compound	space group	theory	result
Zr5Ge2Si2	Cmce	r2SCAN	E_hull 25 meV atom⁻¹; atomization energy per atom 5.97 eV atom⁻¹; density of states at the Fermi level 0.62 per eV per atom; Sommerfeld constant without mass enhancement 13.14 mJ/(mol K²); crystallographic density D_x 6.30 g cm⁻³
V6Cr5Ga	Immm	r2SCAN	E_hull 64 meV atom⁻¹; atomization energy per atom 4.06 eV atom⁻¹; density of states at the Fermi level 0.89 per eV per atom; Sommerfeld constant without mass enhancement 25.2 mJ/(mol K²); crystallographic density D_x 6.81 g cm⁻³
K4Sb3	Cmcm	r2SCAN+rVV10	E_hull 11 meV atom⁻¹; atomization energy per atom 2.28 eV atom⁻¹; density of states at the Fermi level 0.24 per eV per atom; Sommerfeld constant without mass enhancement 4.06 mJ/(mol K²); crystallographic density D_x 3.15 g cm⁻³; E_form (SOC) -0.563 eV atom⁻¹
AgIn12Sn6	R-3	r2SCAN	E_hull 100 meV atom⁻¹; atomization energy per atom 2.61 eV atom⁻¹; density of states at the Fermi level 0.43 per eV per atom; Sommerfeld constant without mass enhancement 19.2 mJ/(mol K²); crystallographic density D_x 7.27 g cm⁻³; E_form (SOC) 0.092 eV atom⁻¹